Computed values

1. Sr2ErCu2GaO7 (No. 46): r2SCAN meta-GGA conduction-band effective mass 1.10 m0